Calculated properties

SrLaAgIn (No. 216) | hybrid DFT (HSE06) | second-order elastic constant C44: 27.65 GPa | Poisson's ratio (Voigt–Reuss–Hill average): 0.294 | polycrystalline longitudinal sound velocity: 3.283 km/s | speed of sound (shear waves, polycrystal): 1.774 km/s | θD^el: 187.9 K